When Ti5WIn2 in #139 is calculated with vdW-DF3-opt1, the cell volume V is 276.3 Å³ and the number of atoms in the cell is 16.
We ran r2SCAN on Ba3Au4Cu2 in #12 and found that its unit-cell volume (18 atoms) is 488.9 Å³ and its volume per atom is 27.16 Å³.
We ran PBEsol on wurtzite AlSb in P63mc and found that its cell volume is 118.4 Å³ and its number of formula units Z is 2.
We ran r²SCAN+rVV10 on SrS2 in I4/mcm and found that its unit cell volume (12 atoms) is 283.8 Å³ and its volume per atom is 23.65 Å³.
We ran r2SCAN on Hf2ReCo3 in P63/mmc and found that its cell volume V (Z = 2) is 169.2 Å³ and its volume per atom is 14.10 Å³.
When Ca3MgF8 in #221 is calculated with PBE, the unit-cell volume is 156.8 Å³ and the number of formula units Z is 1.
We ran PET-OMat-S (machine-learned potential) on Ag2CoAl in Fm-3m and found that its cell volume V (16 atoms) is 242.3 Å³.
We ran r2SCAN on MnCo7Pd24 in #221 and found that its volume of the unit cell (32 atoms) is 457.6 Å³ and its volume per atom is 14.30 Å³.
When CdI2-type MgI2 in P-3m1 is calculated with r²SCAN+rVV10, the unit cell volume is 102.8 Å³ and the number of atoms in the cell is 3.
When MgCoAl in #74 is calculated with PBEsol, the cell volume V (Z = 4) is 173.3 Å³.
When hcp Sc in P63/mmc is calculated with PBEsol, the unit cell volume (2 atoms) is 47.17 Å³.
We ran HSE06 on TiTaMoAl in #47 and found that its conventional cell volume is 64.61 Å³ and its number of atoms in the cell is 4.
When Fe6AlSi in P4/mmm is calculated with r2SCAN, the cell volume is 93.60 Å³ and the number of atoms in the cell is 8.
When cubic BaTiO3 is calculated with r2SCAN, the unit cell volume (5 atoms) is 64.26 Å³.
When Ti6C5O in #12 is calculated with MACE-MPA-0 (machine-learned potential), the cell volume V is 243.3 Å³ and the number of formula units Z is 2.
We ran r²SCAN+rVV10 on NbBe2 in Fd-3m and found that its volume of the conventional unit cell is 277.2 Å³ and its number of atoms in the cell is 24.
When RaF2 in P4/nmm is calculated with r2SCAN, the volume of the unit cell (Z = 2) is 118.7 Å³ and the volume per atom is 19.78 Å³.
When Ag2Se in #63 is calculated with r²SCAN+rVV10, the cell volume V (Z = 4) is 244.2 Å³.
We ran r²SCAN+rVV10 on GeSeS in #9 and found that its volume of the conventional unit cell is 302.5 Å³, its number of atoms in the cell is 12 and its volume per atom is 25.21 Å³.
When Hf2W2CN3 in #187 is calculated with PBEsol, the unit cell volume is 87.04 Å³, the number of atoms in the cell is 8 and the volume per atom is 10.88 Å³.
We ran r2SCAN on SiC in R-3m and found that its cell volume V (hexagonal axes) is 131.4 Å³ and its number of formula units Z is 6.
When Ni7Si in #225 is calculated with PBEsol, the cell volume (Z = 4) is 333.2 Å³ and the volume per atom is 10.41 Å³.
When RaCeF6 in #166 is calculated with r2SCAN, the volume of the unit cell (hexagonal axes) is 420.7 Å³, the number of atoms in the cell is 24 and the volume per atom is 17.53 Å³.
When Ti4Bi2SbAs5 in Pm is calculated with PBEsol, the unit cell volume is 225.1 Å³ and the number of formula units Z is 1.